MgTeO$_{3}$ (magnesium tellurite) [R$\bar{3}$, #148] by DFT-r2SCAN => unit cell volume (hexagonal axes) 1319 Å³, number of atoms in the cell 90, volume per atom 14.66 Å³
ThNi$_{3}$ [P6$_{3}$/mmc, #194] by r2SCAN+rVV10 => unit cell volume (8 atoms) 120.1 Å³, volume per atom 15.01 Å³
IrGeTe$_{4}$ [P2/m, #10] by rVV10 => unit cell volume 163.1 Å³, number of formula units Z 1, volume per atom 27.19 Å³
SiGe3 [R3m] by DFT-PBEsol => unit cell volume (hexagonal axes) 528.4 Å³, number of formula units Z 6, volume per atom 22.02 Å³